According to r²SCAN+SOC, SbAsTe3 (C2/m, #12) (remark: The undoped crystal's own electrons and holes change the coefficient by 10 μV/K or more up to 10¹⁸ per cm³ at 300 K, up to 10¹⁹ at 600 K and up to 10²⁰ at 900 K, and the second set's often at heavier doping and lower temperature too. Those values, of which some even have their sign reversed, hang on the gap, and on giving electrons and holes the same relaxation time. r2SCAN usually makes a gap too narrow. HSE06 gives these bands a gap of 0.35 eV) has a undoped conductivity over relaxation time (third, 300 K) of 0.060 ×10¹⁸ per Ω m s, a undoped conductivity over relaxation time (third, 600 K) of 0.85 ×10¹⁸ per Ω m s and a undoped conductivity over relaxation time (third, 900 K) of 2.8 ×10¹⁸ per Ω m s. At the HSE06+SOC level, CdZnTe2 (P-4m2) shows a undoped conductivity over relaxation time (900 K) of 0.00027 ×10¹⁸ per Ω m s. According to r²SCAN+SOC, Hg2CdSe3 (Cc, #9) (remark: The undoped crystal's own electrons and holes change the coefficient by 10 μV/K or more up to 10¹⁹ per cm³ at 300 K, up to 10²⁰ at 600 K and up to 10²⁰ at 900 K, and the second set's often at heavier doping and lower temperature too. Those values, of which some even have their sign reversed, hang on the gap, and on giving electrons and holes the same relaxation time. r2SCAN can close a real gap) has a undoped conductivity over relaxation time (best conducting, 300 K) of 0.59 ×10¹⁸ per Ω m s, a undoped conductivity over relaxation time (best conducting, 600 K) of 1.6 ×10¹⁸ per Ω m s, a undoped conductivity over relaxation time (best conducting, 900 K) of 2.9 ×10¹⁸ per Ω m s, a undoped conductivity over relaxation time (second, 300 K) of 0.58 ×10¹⁸ per Ω m s, a undoped conductivity over relaxation time (second, 600 K) of 1.5 ×10¹⁸ per Ω m s and a undoped conductivity over relaxation time (second, 900 K) of 2.8 ×10¹⁸ per Ω m s. According to r²SCAN+SOC, Sr2ZnP2 (Cmc2_1, #36) has a undoped conductivity over relaxation time (600 K) of 5.4e-05 ×10¹⁸ per Ω m s and a undoped conductivity over relaxation time (900 K) of 0.0045 ×10¹⁸ per Ω m s. At the r²SCAN+SOC level, WMo2Se4S2 (P3m1, #156) (remark: The undoped crystal's own electrons and holes change the coefficient by 10 μV/K or more up to 10¹⁹ per cm³ at 900 K, and the second set's often at heavier doping and lower temperature too. Those values hang on the gap, and on giving electrons and holes the same relaxation time. r2SCAN usually makes a gap too narrow. HSE06 gives these bands a gap of 1.13 eV) shows a undoped conductivity over relaxation time (a, 600 K) of 0.0033 ×10¹⁸ per Ω m s and a undoped conductivity over relaxation time (a, 900 K) of 0.078 ×10¹⁸ per Ω m s. According to HSE06 hybrid DFT, HoB2C2 (P4/mbm, #127) has a undoped conductivity over relaxation time (a, 300 K) of 630 ×10¹⁸ per Ω m s, a undoped conductivity over relaxation time (a, 600 K) of 630 ×10¹⁸ per Ω m s, a undoped conductivity over relaxation time (a, 900 K) of 630 ×10¹⁸ per Ω m s, a undoped conductivity over relaxation time (c, 300 K) of 630 ×10¹⁸ per Ω m s, a undoped conductivity over relaxation time (c, 600 K) of 620 ×10¹⁸ per Ω m s and a undoped conductivity over relaxation time (c, 900 K) of 610 ×10¹⁸ per Ω m s. At the r²SCAN+SOC level, AuTe2Cl (Cmcm, #63) (remark: The undoped crystal's own electrons and holes change the coefficient by 10 μV/K or more up to 10²⁰ per cm³ at 300 K, up to 10²⁰ at 600 K and up to 10²⁰ at 900 K, and the second set's often at heavier doping and lower temperature too. Those values, of which some even have their sign reversed, hang on the overlap, and on giving electrons and holes the same relaxation time. r2SCAN can close a real gap. HSE06 gives these bands no gap) shows a undoped conductivity over relaxation time (300 K) of 26 ×10¹⁸ per Ω m s, a undoped conductivity over relaxation time (600 K) of 29 ×10¹⁸ per Ω m s and a undoped conductivity over relaxation time (900 K) of 34 ×10¹⁸ per Ω m s. According to HSE06+SOC, ordered Mg0.5Hg0.5Te (R3m, #160) has a undoped conductivity over relaxation time (600 K) of 0.0021 ×10¹⁸ per Ω m s and a undoped conductivity over relaxation time (900 K) of 0.043 ×10¹⁸ per Ω m s. According to r²SCAN+SOC, Sr2MgP2 (Cmc21) has a undoped conductivity over relaxation time (900 K) of 0.00024 ×10¹⁸ per Ω m s. According to HSE06+SOC, rock-salt LuBi (Fm-3m, #225) has a undoped conductivity over relaxation time (300 K) of 150 ×10¹⁸ per Ω m s, a undoped conductivity over relaxation time (600 K) of 150 ×10¹⁸ per Ω m s and a undoped conductivity over relaxation time (900 K) of 150 ×10¹⁸ per Ω m s. At the r²SCAN+SOC level, CuTaF6 (R-3, #148) (remark: The undoped crystal's own electrons and holes change the coefficient by 10 μV/K or more up to 10¹⁹ per cm³ at 900 K, and the second set's often at heavier doping and lower temperature too. Those values hang on the gap, and on giving electrons and holes the same relaxation time. r2SCAN usually makes a gap too narrow. HSE06 gives these bands a gap of 2.69 eV; The holes are so heavy that they may hop rather than move in bands, which the calculation assumes) shows a undoped conductivity over relaxation time (600 K) of 0.00017 ×10¹⁸ per Ω m s and a undoped conductivity over relaxation time (900 K) of 0.011 ×10¹⁸ per Ω m s. According to r²SCAN+SOC, Bi3O3S (R-3, #148) (remark: The undoped crystal's own electrons and holes change the coefficient by 10 μV/K or more up to 10²¹ per cm³ at 300 K, up to 10²¹ at 600 K and up to 10²¹ at 900 K, and the second set's often at heavier doping and lower temperature too. Those values hang on the overlap, and on giving electrons and holes the same relaxation time. r2SCAN can close a real gap. HSE06 gives these bands no gap) has a undoped conductivity over relaxation time (a, 300 K) of 55 ×10¹⁸ per Ω m s, a undoped conductivity over relaxation time (a, 600 K) of 59 ×10¹⁸ per Ω m s, a undoped conductivity over relaxation time (a, 900 K) of 60 ×10¹⁸ per Ω m s, a undoped conductivity over relaxation time (c, 300 K) of 35 ×10¹⁸ per Ω m s, a undoped conductivity over relaxation time (c, 600 K) of 40 ×10¹⁸ per Ω m s and a undoped conductivity over relaxation time (c, 900 K) of 43 ×10¹⁸ per Ω m s. At the HSE06+SOC level, ordered Bi2Te0.5S2.5 (C2/m, #12) shows a undoped conductivity over relaxation time (best conducting, 300 K) of 0.0095 ×10¹⁸ per Ω m s, a undoped conductivity over relaxation time (best conducting, 600 K) of 0.70 ×10¹⁸ per Ω m s, a undoped conductivity over relaxation time (best conducting, 900 K) of 3.6 ×10¹⁸ per Ω m s, a undoped conductivity over relaxation time (second, 300 K) of 0.0046 ×10¹⁸ per Ω m s, a undoped conductivity over relaxation time (second, 600 K) of 0.47 ×10¹⁸ per Ω m s and a undoped conductivity over relaxation time (second, 900 K) of 2.8 ×10¹⁸ per Ω m s. At the HSE06+SOC level, GeSb2Te4 (R3m, #160) shows a undoped conductivity over relaxation time (a, 300 K) of 3.5 ×10¹⁸ per Ω m s, a undoped conductivity over relaxation time (a, 600 K) of 5.8 ×10¹⁸ per Ω m s, a undoped conductivity over relaxation time (a, 900 K) of 8.2 ×10¹⁸ per Ω m s, a undoped conductivity over relaxation time (c, 300 K) of 1.5 ×10¹⁸ per Ω m s, a undoped conductivity over relaxation time (c, 600 K) of 2.1 ×10¹⁸ per Ω m s and a undoped conductivity over relaxation time (c, 900 K) of 2.8 ×10¹⁸ per Ω m s. At the r²SCAN+SOC level, SrAgSeF (P4/nmm, #129) shows a undoped conductivity over relaxation time (900 K) of 0.00068 ×10¹⁸ per Ω m s. According to HSE06+SOC, Ba4In6O13 (Iba2, #45) has a undoped conductivity over relaxation time (900 K) of 0.00017 ×10¹⁸ per Ω m s. At the r²SCAN+SOC level, LaRh3Si2 (P6/mmm) (remark: The undoped crystal's own electrons and holes change the coefficient by 10 μV/K or more up to 10²¹ per cm³ at 300 K, up to 10²¹ at 600 K and up to 10²¹ at 900 K, and the second set's often at heavier doping and lower temperature too. Those values, of which some even have their sign reversed, hang on the overlap, and on giving electrons and holes the same relaxation time) shows a undoped conductivity over relaxation time (a, 300 K) of 160 ×10¹⁸ per Ω m s, a undoped conductivity over relaxation time (a, 600 K) of 160 ×10¹⁸ per Ω m s, a undoped conductivity over relaxation time (a, 900 K) of 160 ×10¹⁸ per Ω m s, a undoped conductivity over relaxation time (c, 300 K) of 1100 ×10¹⁸ per Ω m s, a undoped conductivity over relaxation time (c, 600 K) of 1100 ×10¹⁸ per Ω m s and a undoped conductivity over relaxation time (c, 900 K) of 1100 ×10¹⁸ per Ω m s. According to HSE06+SOC, chalcopyrite MgSnAs2 (I-42d, #122) has a undoped conductivity over relaxation time (900 K) of 0.0017 ×10¹⁸ per Ω m s. According to HSE06+SOC, Nb3S5 (P1) has a undoped conductivity over relaxation time (300 K) of 4.8 ×10¹⁸ per Ω m s, a undoped conductivity over relaxation time (600 K) of 7.6 ×10¹⁸ per Ω m s and a undoped conductivity over relaxation time (900 K) of 11 ×10¹⁸ per Ω m s. According to r²SCAN+SOC, In2SiTe6 (C2/c, #15) (remark: The undoped crystal's own electrons and holes change the coefficient by 10 μV/K or more up to 10¹⁹ per cm³ at 900 K, and the second set's often at heavier doping and lower temperature too. Those values, of which some even have their sign reversed, hang on the gap, and on giving electrons and holes the same relaxation time. r2SCAN usually makes a gap too narrow. HSE06 gives these bands a gap of 1.22 eV) has a undoped conductivity over relaxation time (600 K) of 0.0022 ×10¹⁸ per Ω m s and a undoped conductivity over relaxation time (900 K) of 0.057 ×10¹⁸ per Ω m s. According to r²SCAN+SOC, InSiS3 (C2/m, #12) has a undoped conductivity over relaxation time (900 K) of 0.00015 ×10¹⁸ per Ω m s. According to r²SCAN+SOC, Ag2PO3F (C2/c) (remark: The undoped crystal's own electrons and holes change the coefficient by 10 μV/K or more up to 10¹⁸ per cm³ at 900 K, and the second set's often at heavier doping and lower temperature too. Those values hang on the gap, and on giving electrons and holes the same relaxation time. r2SCAN usually makes a gap too narrow. HSE06 gives these bands a gap of 2.65 eV; The holes are so heavy that they may hop rather than move in bands, which the calculation assumes) has a undoped conductivity over relaxation time (900 K) of 0.0037 ×10¹⁸ per Ω m s. According to r²SCAN+SOC, ordered Mg0.5Hg0.5Se (R3m, #160) (remark: The undoped crystal's own electrons and holes change the coefficient by 10 μV/K or more up to 10¹⁸ per cm³ at 600 K and up to 10¹⁹ at 900 K, and the second set's often at heavier doping and lower temperature too. Those values, of which some even have their sign reversed, hang on the gap, and on giving electrons and holes the same relaxation time. r2SCAN usually makes a gap too narrow. HSE06 gives these bands a gap of 1.00 eV) has a undoped conductivity over relaxation time (a, 300 K) of 1.6e-05 ×10¹⁸ per Ω m s, a undoped conductivity over relaxation time (a, 600 K) of 0.015 ×10¹⁸ per Ω m s, a undoped conductivity over relaxation time (a, 900 K) of 0.18 ×10¹⁸ per Ω m s, a undoped conductivity over relaxation time (c, 300 K) of 8.5e-06 ×10¹⁸ per Ω m s, a undoped conductivity over relaxation time (c, 600 K) of 0.0083 ×10¹⁸ per Ω m s and a undoped conductivity over relaxation time (c, 900 K) of 0.10 ×10¹⁸ per Ω m s. According to HSE06+SOC, LuIrSi (Pnma, #62) has a undoped conductivity over relaxation time (c, 300 K) of 88 ×10¹⁸ per Ω m s, a undoped conductivity over relaxation time (c, 600 K) of 89 ×10¹⁸ per Ω m s and a undoped conductivity over relaxation time (c, 900 K) of 90 ×10¹⁸ per Ω m s.